Calculated properties

Compound & Symmetry & Functional & Result \\
\hline
L12 FePd$_3$ & - & r²SCAN & one-dimensional rms displacement of Fe atoms at 298 K 0.077 Å; one-dimensional rms displacement of Pd atoms at 298 K 0.078 Å \\
Ba$_2$WN$_3$ & P$\bar{1}$ & r²SCAN & one-dimensional rms displacement of Ba atoms at 298 K 0.098 Å; one-dimensional rms displacement of W atoms at 298 K 0.074 Å; one-dimensional rms displacement of N atoms at 298 K 0.108 Å \\